compound; space group; system; method; calculated band gap E_g [eV]
ReKF₅; #15; -; HSE; 3.28
Al₃Co₅; #65; -; DFT-LDA; 0.00
MgRuIrSb; F-43m; -; HSE; 0.00
Bi2Te3O10; C2/c; -2.25% biaxial strain in the (001) plane, other dimensions held; HSE; 3.86
PtCs₂Te₂; #12; -; HSE; 1.82
ordered Ti₃Te₀.₅S₀.₅; #38; Amm2 order with 0% unlike pairs; r2SCAN+rVV10; 0.00
MgNi6As4; P-6m2; -; r²SCAN; 0.00
BaLi₂Cs₂Br₆; #12; -; HSE; 5.48